Calculated properties

Formula & Symmetry & Case & Method & Magnetic moment per atom [μB/atom] \\
\hline
trigonal YMg3N3 & P-31m & - & r2SCAN & 0.0 \\
monoclinic V3NiO8 & Cm & - & r2SCAN & 0.2 \\
trigonal Rh4NiCu & P3m1 & uniaxial strain ∥ [0001]: -2.4%, transverse dimensions constant & r2SCAN & 0.6 \\
tetragonal MnPd2Ga (100) surface & I4/mmm & thickness t = 4.0 Å & PBEsol & 1.1 \\
hexagonal Ti5CuGa3 & P6_3/mcm & - & r2SCAN & 0.0 \\
tetragonal Mg4RhPd & I422 & - & r2SCAN & 0.0 \\
monoclinic CuPdP2O7 & C2 & - & r2SCAN+U & 0.0 \\
orthorhombic Ti4AgBi & Cmmm & - & r2SCAN & 0.0 \\
SrPd3Ga2 & P6/mmm & - & r2SCAN & 0.0 \\
orthorhombic Nb3Mn2Ga3 & Immm & - & r2SCAN & 0.0 \\
RaBaPt & R-3m & - & r2SCAN+rVV10 & 0.0 \\
orthorhombic Cs2MnS2 & Ibam & - & r2SCAN+rVV10 & 0.0 \\